Compound  Symmetry  Theory  Frequency ω of the strongest infrared-active mode [cm^-1]  Maximum IR mode intensity [km/mol]  Infrared intensity sum [km/mol]  Highest infrared-active longitudinal optical mode frequency [cm^-1]
BaGa4Se7  Pc  r²SCAN+rVV10 and r²SCAN  215  297  2210  299
monoclinic Ge4SiS6  Cc  r²SCAN+rVV10 and r²SCAN  482  517  4736  557
trigonal Mg2Ga2Se4S  P-3m1  r²SCAN+rVV10 and r²SCAN  234  1330  2869  354
Sr2Cu2TeSeF2  P4mm  DFT (r2SCAN)  281  652  1853  367
triclinic GaPSe2S2  P1  r²SCAN+rVV10 and r²SCAN  522  399  1864  547
chalcopyrite MgSiN2  -  DFT (r2SCAN)  738  1204  4303  1014
trigonal Sr4Ni3O9  P321  r²SCAN+U and HSE06  620  1626  8800  683
AlSiTe  R-3m  r²SCAN+rVV10 and r²SCAN  273  383  455  450
tetragonal AgIn3P2Se2  P-4m2  r²SCAN+rVV10 and r²SCAN  307  982  2077  335
tetragonal Cu2MgO4  I4_1/amd  DFT (r2SCAN)  619  2094  3408  744
hexagonal Ca2V3O8  P6_3  r²SCAN+U and HSE06  284  2467  15656  788
hexagonal Ba3As2P  P-62m  r²SCAN+rVV10 and r²SCAN  185  381  1251  210
tetragonal MgCd4S5  I-4  r²SCAN+rVV10 and r²SCAN  249  1238  2936  369
monoclinic LuY3O6  C2  DFT (r2SCAN)  367  1012  8143  622
InPS4  I-4  DFT (r2SCAN)  547  932  2157  576
Y3VO5(OH)3  P21/m  r²SCAN+U and HSE06  548  1071  10627  3762
SrTb2O4  Pnma  DFT (r2SCAN)  249  1798  5515  622
monoclinic Cu2Ti3O8  C2/m  r²SCAN and HSE06  254  3771  17378  766
Ba2Se3S  P1  r²SCAN+rVV10 and r²SCAN  122  151  673  358
monoclinic NaSrCrF6  P2_1/c  r²SCAN+U and HSE06  515  466  2174  629
orthorhombic KNaReH9  Pnma  DFT (r2SCAN)  1877  1164  4206  2095
cubic Ag3Ge5P6  I-43m  DFT (r2SCAN)  360  1174  2117  389
monoclinic CuScSeS  C2/m  DFT (r2SCAN)  288  394  1717  342
elpasolite K2NaCuF6  -  r²SCAN and HSE06  509  891  1597  561
1T-HfS2  P-3m1  r²SCAN+rVV10 and r²SCAN  158  1744  1822  329
triclinic Na4SnO4  P-1  DFT (r2SCAN)  600  425  2909  703
rhombohedral Zn2FeSbO6  R3  r²SCAN+U and HSE06  407  2818  8143  724
orthorhombic La2Ti2O7  Cmc2_1  DFT (r2SCAN)  211  3207  15986  833
trigonal LaPdIrO6  P-31c  r²SCAN and HSE06  499  3624  7487  684
orthorhombic AgF2  -  r²SCAN and HSE06  441  331  751  532
tetragonal HgAu2F8  P4/mcc  DFT (r2SCAN)  566  748  2103  625
tetragonal Rb2TeBr6  -  r²SCAN+rVV10 and r²SCAN  192  616  1051  224